Calculated properties

Crystal	Space group	Functional	Result
half-Heusler titanium nickel tin	-	PBEsol	cell volume V 202.2 Å³; number of formula units Z 4
NbAuMg	No. 194	PET-MAD-S 1.6 (machine-learned potential)	cell volume V 105.7 Å³; number of atoms in the cell 6
La6Ge3N2	I4/mmm	HSE06	cell volume V (Z = 2) 599.1 Å³
cubic perovskite thallium cadmium chloride	-	PBEsol	cell volume V (Z = 1) 135.5 Å³
Ba3PbN	No. 123	r2SCAN	cell volume V (5 atoms) 171.8 Å³
ScAl2BN4	P2/m	PBEsol	cell volume V (8 atoms) 69.45 Å³; volume per atom 8.681 Å³
wurtzite aluminum arsenide	No. 186	PBEsol	cell volume V (4 atoms) 91.83 Å³
TiTaRu2	P4/mmm	PBE	cell volume V (Z = 1) 61.03 Å³
Cu2HgSiSTe2Se	No. 8	HSE06	cell volume V (Z = 2) 397.3 Å³; volume per atom 24.83 Å³
Si3Ge5	P-43m	revTPSS	cell volume V 175.4 Å³; number of atoms in the cell 8
SnPTe3	No. 2	r2SCAN	cell volume V 646.4 Å³; number of formula units Z 4
CaMg	No. 221	r2SCAN	cell volume V 62.66 Å³; number of atoms in the cell 2